First-principles data

According to r2SCAN meta-GGA, Ag3ZnGa (space group C2/m) has an enthalpy of formation of 0.05 eV atom⁻¹.
At the vdW-DF-cx level, Ge2H6Cl5SeTa (space group Cmc21) (remark: doubtful: it includes the strain energy of another functional's geometry) shows an enthalpy of formation of -0.64 eV atom⁻¹.
In experiments on InAgTe2 (I-42d), the formation enthalpy is -123 kJ/mol. At the r2SCAN meta-GGA level, chalcopyrite InAgTe2 shows an enthalpy of formation of -0.38 eV atom⁻¹.
According to r2SCAN+U, Co2VO7P (space group Cm) has an enthalpy of formation of -2.07 eV atom⁻¹.
According to r2SCAN+rVV10, C6H3KN8O9 (space group P-1) has an enthalpy of formation of -0.23 eV atom⁻¹.
At the RPA@r2SCAN level, Ca2CN2H2 (space group P-3m1) shows an enthalpy of formation of -0.78 eV atom⁻¹.
At the optB86b-vdW level, Cu2SnAl3 (space group Fmm2) shows an enthalpy of formation of -0.08 eV atom⁻¹.
According to r2SCAN+rVV10, LaTeCl (space group Pnma) has an enthalpy of formation of -2.37 eV atom⁻¹.
According to HSE06 hybrid DFT, Ga2In3AsP4 (space group Imm2) (remark: doubtful: it includes the strain energy of another functional's geometry) has an enthalpy of formation of -0.38 eV atom⁻¹.
At the r2SCAN meta-GGA level, InPtRh2 (space group I-4m2) shows an enthalpy of formation of -0.28 eV atom⁻¹.
According to r2SCAN+rVV10, TaSe (space group R-3m) has an enthalpy of formation of -0.69 eV atom⁻¹.
According to r2SCAN+rVV10, Ba2XeO6 (space group P-3m1) has an enthalpy of formation of -1.27 eV atom⁻¹.
According to r2SCAN meta-GGA, Sn3Rh2S3 (space group R-3) has an enthalpy of formation of -0.64 eV atom⁻¹.
According to r2SCAN meta-GGA, Y2Ge2O7 (space group P41212) has an enthalpy of formation of -2.83 eV atom⁻¹.
At the r2SCAN+U level, NiF3 (space group R-3) shows an enthalpy of formation of -1.85 eV atom⁻¹.
According to r2SCAN meta-GGA, Ir2FeSr2 (space group Immm) has an enthalpy of formation of -0.21 eV atom⁻¹.
According to r2SCAN meta-GGA, InGe3N5 (space group P21/c) has an enthalpy of formation of -0.10 eV atom⁻¹.
According to r2SCAN meta-GGA, SnLi2Te3 (space group Imm2) has an enthalpy of formation of -0.70 eV atom⁻¹.
At the PBEsol+D3(BJ) level, Cd8S6TeSe (space group Pm) (remark: doubtful: it includes the strain energy of another functional's geometry) shows an enthalpy of formation of -0.57 eV atom⁻¹.
According to PET-OMat-S (machine-learned potential), Mo2TaS4 (space group C2/m) has an enthalpy of formation of -0.72 eV atom⁻¹.
According to r2SCAN meta-GGA, LaSr3Si8 (space group P-4m2) has an enthalpy of formation of -0.49 eV atom⁻¹.
According to r2SCAN+rVV10, YbCaPI (space group R3m) has an enthalpy of formation of -1.63 eV atom⁻¹.
At the r2SCAN meta-GGA level, BiAuOS (space group Cmme) shows an enthalpy of formation of -0.70 eV atom⁻¹.
According to r2SCAN meta-GGA, ZnRu3 (space group P-6m2) has an enthalpy of formation of -0.02 eV atom⁻¹.